Calculated properties

r2SCAN gives CaCuZn2 in R3m a states at the Fermi level of 0.43 per eV per atom.
r2SCAN predicts that Ni5Cu in P-6m2 has a states at the Fermi level of 1.08 per eV per atom.